* orthorhombic β-NaVO₅P: r2SCAN+U critical temperature for antiferromagnetic order 7.0 K, mean-field critical temperature 12 K, ΘCW -3.2 K, spin wave (SW) bandwidth WSW 8.7 meV, fastest spin-wave speed 1.7 km/s, lowest spin-wave speed c_min 1.4 km/s
* Ac2MgMnS5 (Cmc21): DFT (r2SCAN) critical temperature for antiferromagnetic order 42 K, mean-field critical temperature 216 K, ΘCW -225 K, spin wave (SW) bandwidth WSW 23 meV, fastest spin-wave speed 15 km/s, lowest spin-wave speed c_min 0.85 km/s
* monoclinic Pa₂FeS₆ (#14): DFT (r2SCAN) critical temperature for antiferromagnetic order 20 K, mean-field critical temperature 34 K, ΘCW -75 K, spin wave (SW) bandwidth WSW 7.1 meV, fastest spin-wave speed 4.7 km/s, lowest spin-wave speed c_min 1.1 km/s
* Ca2AlRuO6 (P4/mmm): DFT (r2SCAN) critical temperature for antiferromagnetic order 335 K, mean-field critical temperature 556 K, ΘCW -528 K, spin wave (SW) bandwidth WSW 118 meV, fastest spin-wave speed 55 km/s, lowest spin-wave speed c_min 33 km/s
* ZnMnO2 (I-42d): DFT (r2SCAN) critical temperature for antiferromagnetic order 351 K, mean-field critical temperature 564 K, ΘCW -565 K, spin wave (SW) bandwidth WSW 62 meV, fastest spin-wave speed 22 km/s, lowest spin-wave speed c_min 14 km/s
* monoclinic KMoO₈P₂ (#14): r2SCAN+U critical temperature for antiferromagnetic order 0.90 K, mean-field critical temperature 3.9 K, ΘCW -3.2 K, spin wave (SW) bandwidth WSW 2.2 meV, fastest spin-wave speed 1.4 km/s, lowest spin-wave speed c_min 0.13 km/s
* tetragonal VSrO₃ (#140): r2SCAN+U critical temperature for antiferromagnetic order 124 K, mean-field critical temperature 171 K, ΘCW 40 K, spin wave (SW) bandwidth WSW 143 meV, fastest spin-wave speed 26 km/s, lowest spin-wave speed c_min 20 km/s
* C4H10Co2Cs2O12P4 (P21/c): r2SCAN+rVV10 critical temperature for antiferromagnetic order 4.2 K, mean-field critical temperature 18 K, ΘCW -18 K